Calculated properties

crystal, space group, functional, elastic constant C44 [GPa], elastic constant C55 [GPa], elastic constant C66 [GPa], elastic constant C15 [GPa], elastic constant C25 [GPa], elastic constant C35 [GPa]
AgAsSeS, #6, r2SCAN, 12.4, 12.6, 22.5, 6.0, 2.2, 10.1